Computed values

Task: estimate the PET-OMat-S (machine-learned potential) result for LaLu3Cr4C2Si4 (space group Amm2).
Answer: unit cell volume (28 atoms) 454.8 Å³

Q: What does r2SCAN give for Na7EuBe8GeO4(AsO4)7 (space group C2)?
A: The unit cell volume is 1373 Å³, the number of formula units Z is 2 and the volume per atom is 12.26 Å³.

Task: estimate the r2SCAN result for HfZrTi2Ni4Si4 (space group Cm).
Answer: unit cell volume 349.5 Å³, number of atoms in the cell 24 and volume per atom 14.56 Å³

Task: estimate the r2SCAN result for LiZnAsO4 (space group I-4).
Answer: unit cell volume 179.0 Å³ and number of formula units Z 2

Q: What does r2SCAN give for MnRu2Ga (space group R-3m)?
A: The unit cell volume (hexagonal axes, 12 atoms) is 158.6 Å³.

Q: What does PBEsol give for lithium magnesium nitride (space group P4_2/mmc)?
A: The unit cell volume (Z = 2) is 61.80 Å³.

Task: estimate the r2SCAN+rVV10 result for Tl2UPu2S6 (space group C2/m).
Answer: unit cell volume (Z = 2) 634.5 Å³ and volume per atom 28.84 Å³

Q: What does PBEsol give for Cs2RhF5 (space group P4/mmm)?
A: The unit cell volume is 170.9 Å³ and the number of formula units Z is 1.

Q: What does r2SCAN give for ZnIn2GeN4 (space group I-42m)?
A: The unit cell volume (Z = 2) is 214.2 Å³ and the volume per atom is 13.38 Å³.

Q: What does r2SCAN give for niobium(IV) carbide (space group F-43m)?
A: The unit cell volume (Z = 4) is 112.9 Å³.

Task: estimate the optB86b-vdW result for AsTe2 (space group P-3m1).
Answer: unit cell volume (Z = 1) 83.79 Å³

Task: estimate the AM05 result for Ag2In2Sb (space group Cm).
Answer: unit cell volume (Z = 2) 219.2 Å³

Q: What does PET-OMat-S (machine-learned potential) give for Nb3CP2 (space group R32)?
A: The unit cell volume (hexagonal axes) is 266.6 Å³ and the number of atoms in the cell is 18.

Q: What does HSE06 give for CsMg2GaSe4 (space group I-42m)?
A: The unit cell volume is 462.9 Å³ and the number of formula units Z is 2.

Task: estimate the HISS result for CoGaAl2 (space group Cmcm).
Answer: unit cell volume 218.1 Å³ and number of atoms in the cell 16

Q: What does PBEsol give for Ba2VO4 (space group I4/mmm)?
A: The unit cell volume is 201.6 Å³ and the number of atoms in the cell is 14.

Task: estimate the r2SCAN result for Au3Ag (space group Cmmm).
Answer: unit cell volume 139.6 Å³, number of formula units Z 2 and volume per atom 17.46 Å³

Q: What does r2SCAN+rVV10 give for CaSO4 (space group P41212)?
A: The unit cell volume (Z = 4) is 300.5 Å³.

Q: What does PBEsol give for Hf4NiPd7Sn4 (space group P-43m)?
A: The unit cell volume is 272.9 Å³ and the number of atoms in the cell is 16.

Task: estimate the LDA result for SrMgSbH (space group P3m1).
Answer: unit cell volume (Z = 1) 86.82 Å³ and volume per atom 21.71 Å³

Q: What does r2SCAN give for B2NP (space group P3m1)?
A: The unit cell volume (4 atoms) is 35.14 Å³.

Task: estimate the PBEsol result for PtAl4Ga (space group P4/mmm).
Answer: unit cell volume 105.6 Å³ and number of formula units Z 1

Task: estimate the r2SCAN result for KCuSe (space group P6_3/mmc).
Answer: unit cell volume (Z = 2) 144.5 Å³

Q: What does r2SCAN+SOC give for Ba2Ag2Cu2Se3S (space group Cm)?
A: The unit cell volume is 477.5 Å³ and the number of formula units Z is 2.

Task: estimate the MACE-MPA-0 (machine-learned potential) result for PdAgCuSe4 (space group Imma) (remark: doubtful: it relaxed to a cell whose proportions differ from the given one's by over 8%).
Answer: unit cell volume (Z = 4) 612.3 Å³

Q: What does HSE06+D3(BJ) give for C10H4Br4N2 (space group Cc) (remark: doubtful: the cell isn't fully relaxed)?
A: The unit cell volume is 1215 Å³ and the number of atoms in the cell is 80.

Task: estimate the r2SCAN result for ZrNi2Ge3 (space group I4/mmm).
Answer: unit cell volume (Z = 4) 366.7 Å³ and volume per atom 15.28 Å³

Q: What does PBEsol give for TiMoRu (space group P4/nmm)?
A: The unit cell volume is 87.61 Å³ and the number of formula units Z is 2.

Q: What does r2SCANh give for Mn2Mo3O8 (space group P63mc)?
A: The unit cell volume is 295.6 Å³, the number of formula units Z is 2 and the volume per atom is 11.37 Å³.

Task: estimate the r2SCAN result for KAgSe (space group P4/nmm).
Answer: unit cell volume (6 atoms) 156.5 Å³

Task: estimate the PBEsol result for Hf3TiN4 (space group I4/mmm).
Answer: unit cell volume 175.4 Å³, number of atoms in the cell 16 and volume per atom 10.96 Å³

Task: estimate the PBEsol result for DyNb2Al4 (space group I4/mmm).
Answer: unit cell volume (14 atoms) 254.0 Å³